{"compound": "HfTaZn₄", "space_group": "F4̄3m, #216", "method": "r2SCAN", "states at Fermi level with spin-orbit coupling [per eV per atom]": 0.52, "cohesive energy with spin-orbit coupling [eV/atom]": 3.43}